DFT results

crystal & symmetry & functional & volume-normalized absorption cross section of a small nanosphere in water (400–700 nm) [μm²/μm³] & volume-normalized absorption cross section of a small nanosphere in water (700–1350 nm) [μm²/μm³] \\
\hline
Cu13Zn3 & P-6m2 & DFT (r2SCAN) & 24 & 1.7 \\
HfPd4Pt3 & Immm, orthorhombic & DFT (r2SCAN) & 13 & 3.5 \\
Mg2CuAl & P4mm & DFT (r2SCAN) & 7.7 & 2.0 \\
ThCoC2 & Amm2 & DFT (r2SCAN) & 13 & 5.0 \\
Y5SiSe4 & I4/m & DFT (r2SCAN) & 17 & 24 \\
CaY2Al2 & P4/mbm & DFT (r2SCAN) & 29 & 5.2 \\
MgPdPt14 & P4/mmm, tetragonal & DFT (r2SCAN) & 13 & 2.1 \\
Sc5SeS4 & R-3m & DFT (r2SCAN) & 51 & 4.5 \\
Ti2Ta2Rh & I4/mmm, tetragonal & DFT (r2SCAN) & 15 & 3.5 \\
Mn3Ni4Ga & I4/mmm, tetragonal & DFT (r2SCAN) & 18 & 7.5 \\
V6W5Al & Cmmm, orthorhombic & DFT (r2SCAN) & 11 & 3.3 \\
Ti2As & Pnma, orthorhombic & DFT (r2SCAN) & 15 & 5.2 \\
Hf6In2Al & P-62m, hexagonal & DFT (r2SCAN) & 18 & 5.7 \\
Y4GeP3 & Pm-3m, cubic & DFT (r2SCAN) & 16 & 12 \\
La2Pt4ZnAs3 & P-4m2, tetragonal & DFT (r2SCAN) & 16 & 8.1 \\
La4RuSe2S & P2/m & r2SCAN+rVV10 & 14 & 8.6 \\